First-principles data

compound & space group & functional & result \\
\hline
manganese selenite & Pnma & r2SCAN+rVV10 & conventional cell volume 242.0 Å³; number of atoms in the cell 20 \\
BeZn2CdTe4 & P-42m & PET-OMat-S (machine-learned potential) & unit cell volume 234.2 Å³; number of formula units Z 1 \\
rutile SnO2 & P42/mnm & PET-OMATPES (a learned potential that was trained on r2SCAN), at its own relaxed structure and not DFT's & unit cell volume 72.84 Å³; number of formula units Z 2 \\
K6CdTl6Pb6 & R-3 & r²SCAN & unit cell volume (hexagonal axes) 2083 Å³; number of atoms in the cell 57; volume per atom 36.55 Å³ \\
ScAuGaAl4 & P4/mmm & PET-MAD-S 1.6 (machine-learned potential) & cell volume (Z = 1) 124.2 Å³ \\
Ni3AlSn & Pnma & r²SCAN & cell volume (20 atoms) 273.6 Å³ \\
HfZr2N3 & I4/mmm & PET-MAD-S 1.6 (machine-learned potential) & unit cell volume (12 atoms) 143.9 Å³; volume per atom 11.99 Å³ \\
C20H12F2N4O4 & C2/c & rVV10 & conventional cell volume 1668 Å³; number of formula units Z 4 \\
Na2Er2Hg3 & I4/mmm & r2SCAN+rVV10 & conventional cell volume (Z = 2) 361.5 Å³; volume per atom 25.82 Å³ \\
Cr5Te8 & P-3m1 & PET-OMat-S (machine-learned potential) & conventional cell volume 327.2 Å³; number of atoms in the cell 13 \\
CsNa2CuTe2 & P4mm & r²SCAN & volume of the unit cell 224.8 Å³; number of formula units Z 1 \\
Zr4Fe2Ni2Bi3Sb & C2 & GGA-PBEsol & cell volume (24 atoms) 461.9 Å³ \\
La2CoNiO6 & R-3 & HSE & unit cell volume (hexagonal axes, Z = 3) 340.1 Å³ \\
SnCdO2 & I4mm & MACE-MPA-0 (machine-learned potential) & volume of the unit cell 150.4 Å³; number of atoms in the cell 8; volume per atom 18.80 Å³ \\
TiMoSi2 & Pmmm & PET-MAD-S 1.6 (machine-learned potential) & conventional cell volume (4 atoms) 56.75 Å³; volume per atom 14.19 Å³ \\
MgGa2N2F2 & F-43m & GGA-PBE & cell volume V 705.6 Å³; number of formula units Z 8 \\
Cd5ZnO6 & P-6m2 & CHGNet 0.3.0 (machine-learned potential) & volume of the conventional unit cell (12 atoms) 184.7 Å³ \\
RhCu4 & C2/m & PET-OMat-S (machine-learned potential) & unit-cell volume 124.3 Å³; number of atoms in the cell 10 \\
K4PtPd & R-3m & GGA-PBEsol & cell volume (hexagonal axes) 649.8 Å³; number of formula units Z 3 \\
Cu4Al4S4TeSe3 & Pm & GGA-PBEsol & volume of the conventional unit cell (16 atoms) 325.2 Å³ \\
Ba2Ca(BO3)2 & C2/m & r2SCAN+rVV10 & cell volume V (Z = 2) 298.8 Å³; volume per atom 13.58 Å³ \\
Sr5GeSb2 & Pnma & r2SCAN+rVV10 & volume of the unit cell 1136 Å³; number of atoms in the cell 32 \\
Hf3Zr5O4 & Imm2 & HSE & volume of the unit cell (24 atoms) 376.7 Å³ \\
Pb2TeSe & Cm & revTPSS & unit cell volume 766.6 Å³; number of formula units Z 6 \\